Simulation summary

* Fe2LaAsN in Cmcm, no. 63, As–Fe exchange defect, charge: 0: r²SCAN swap energy ΔE_swap for two nearby atoms 3.54 eV
* AuAg2RbS2 in C2/m, no. 12: r²SCAN+rVV10 electron eff. mass (11° off the (100) normal) 0.35 m₀, electron effective mass perpendicular to that direction 0.57 m₀